First-principles data

Task: estimate the DFT (PBEsol) result for Co3Ga2 (R-3m).
Answer: total spin moment per formula unit 3.26 μB

Task: estimate the r2SCAN+rVV10 result for ZnZrTe (P-3m1).
Answer: total spin moment per formula unit 0.00 μB

Q: What does r2SCAN+U give for Mn₃In₂Sb₃O₁₄ (C2/m, no. 12)?
A: The total spin moment is 4.00 μB/formula unit.

Q: What does r2SCAN meta-GGA give for Th₂Os₂Pb (Cmmm, no. 65)?
A: The total magnetic moment is 0.00 μB per formula unit.

Q: What does HSE06 hybrid DFT give for Ho3ScO6 (R-3) (remark: 4f moments left out)?
A: The net magnetic moment is 0.00 μB per formula unit.

Q: What does DFT (PBE) give for CeTi₂Sn₂Sb (P4mm, no. 99) (remark: another spin order may be lower)?
A: The net magnetisation is 0.76 μB per formula unit.

Task: estimate the r2SCAN meta-GGA result for Zr₂Ge (I4/mcm, no. 140).
Answer: net magnetic moment per f.u. 0.00 μ_B

Q: What does SCAN give for alpha-titanium(III) oxide?
A: The total magnetic moment per formula unit is 0.00 μB.

Q: What does r2SCAN meta-GGA give for Mn8Co (I4/mmm)?
A: The net moment is 0.00 μB/formula unit.

Task: estimate the r2SCAN meta-GGA result for MgNbAg (P4/nmm, no. 129).
Answer: net magnetic moment 0.00 μB/formula unit

Q: What does r2SCAN meta-GGA give for Y6RhS4 (Cmcm)?
A: The total spin moment per formula unit is 0.4 μB.

Q: What does DFT-LDA give for VHfPtSe₆ (P3m1, no. 156) (remark: another spin order may be lower)?
A: The total magnetic moment is 1.17 μB per formula unit.

Q: What does r2SCANh give for Cu3Mg(OH)6Cl2 (P-3m1)?
A: The net magnetic moment per f.u. is 3.00 μ_B.

Task: estimate the r2SCAN meta-GGA result for Pd₂Mn₃Ni₂ (Fmm2, no. 42) (remark: doubtful: it relaxed to a cell whose proportions differ from the given one's by over 8%; another spin order may be lower).
Answer: net moment per formula unit 14.24 μB

Q: What does HSE06 hybrid DFT give for Sr₂MgP₂ (Cmc2₁, no. 36)?
A: The net moment per formula unit is 0.00 μB.

Q: What does r2SCAN meta-GGA give for Ra₂AgO₃ (C2/m, no. 12)?
A: The total magnetic moment is 0.00 μB/formula unit.

Task: estimate the r2SCAN+rVV10 result for Pt₃In₂Sb (Cmcm, no. 63).
Answer: net magnetic moment 0.00 μB per formula unit

Task: estimate the DFT (PBEsol) result for CrNbSe₄ (Cmmm, no. 65) (remark: another spin order may be lower).
Answer: magnetic moment per formula unit 2.63 μB

Task: estimate the r2SCAN meta-GGA result for CaSc₂Mg (P4mm, no. 99).
Answer: magnetic moment 1.22 μB per formula unit

Q: What does r2SCAN meta-GGA give for TiTa₂Mo (F-43m, no. 216)?
A: The total magnetic moment is 0.00 μB per formula unit.

Q: What does PBE+U give for KLaCrO₄ (Cmme, no. 67)?
A: The net moment is 0.00 μB/formula unit.

Q: What does r2SCAN meta-GGA give for HfMn₁₂ (C2, no. 5)?
A: The net magnetic moment is 0.00 μB/formula unit.

Q: What does DFT (PBEsol) give for FePd (R-3m)?
A: The magnetic moment is 3.25 μB/formula unit.

Task: estimate the DFT (PBE) result for Sc₆NiSnTe (P-6, no. 174).
Answer: total spin moment per formula unit 0.55 μB